[DFT (r2SCAN)] HfIr2 (space group Cmmm, #65): cell volume V (Z = 4) = 191.6 Å³
[r²SCAN+U] double perovskite Ba2NiMoO6 (space group Fm-3m): conventional cell volume = 525.2 Å³, number of atoms in the cell = 40